Calculated properties

1. CoPtB2 (space group Amm2): DFT-PBE E_f -0.1 eV atom⁻¹
2. BaMn2S2 (space group I4/mmm): DFT-PBE E_f -0.9 eV atom⁻¹
3. LaLuTe3 (space group Fddd): r2SCAN+rVV10 E_f -1.6 eV atom⁻¹
4. ScZrCd2 (space group Pm-3m): DFT (r2SCAN) E_f -0.2 eV atom⁻¹
5. SrSiN2 (space group Pna21): DFT (r2SCAN) E_f -1.3 eV atom⁻¹
6. TaAl3 (tantalum trialuminide) (space group I4/mmm): DFT (r2SCAN) (remark: doubtful: it includes the strain energy of another functional's geometry) E_f -0.3 eV atom⁻¹
7. ThIr2Si2 (space group I4/mmm): DFT (r2SCAN) E_f -1.1 eV atom⁻¹
8. Ni6Ge2Si (space group P-62m): DFT (r2SCAN) E_f -0.4 eV atom⁻¹
9. Mg2NCl (magnesium nitride chloride) (space group I-42d): hybrid DFT (HSE06) E_f -1.1 eV atom⁻¹
10. YNbB4 (space group Pbam): DFT (r2SCAN) E_f -0.7 eV atom⁻¹
11. Sr2ScSbO6 (space group Fm-3m): DFT (r2SCAN) E_f -3.0 eV atom⁻¹
12. (H3O)PbI3 (space group R3): DFT (r2SCAN) E_f -0.7 eV atom⁻¹
13. NbTaW2 (space group P4/mmm): DFT-PBEsol E_f -0.1 eV atom⁻¹
14. Hg3STe2 (space group I-4m2): DFT-PBE E_f -0.2 eV atom⁻¹
15. La5Bi3Br (space group P63/mcm): DFT-PBE E_f -1.1 eV atom⁻¹
16. PtO2 (space group Pnma): DFT (r2SCAN) E_f -0.6 eV atom⁻¹ [measured: PtO2 (phase not stated): formation enthalpy = -133.98 kJ/mol (298 K)]
17. rutile chromium dioxide: DFT (r2SCAN) E_f -2.2 eV atom⁻¹ [measured: formation enthalpy = -598 kJ/mol (298 K)]
18. NbBeSi (space group P4/nmm): DFT (r2SCAN) E_f -0.4 eV atom⁻¹
19. Sr2MnP2O9 (space group P21/m): PBE+U E_f -2.9 eV atom⁻¹
20. Tl3Fe2Cl9 (space group P63/mmc): r2SCAN+U+rVV10 E_f -1.2 eV atom⁻¹
21. TlMnCl3 (thallium manganese chloride) (space group Imma): r2SCAN+U+rVV10 E_f -1.5 eV atom⁻¹
22. rock-salt zirconium nitride (space group Fm-3m): PBEsol+SOC (remark: doubtful: it includes the strain energy of another functional's geometry) E_f -2.0 eV atom⁻¹ [measured: formation enthalpy = -365.3 kJ/mol, or -1.8928 eV/atom (298.15 K)]
23. rock-salt calcium oxide (space group Fm-3m): hybrid DFT (HSE06) E_f -3.0 eV atom⁻¹ [measured: formation enthalpy = -635.5 kJ/mol (NaCl type)]
24. SrRh2P2 (space group I4/mmm): DFT-PBEsol E_f -1.0 eV atom⁻¹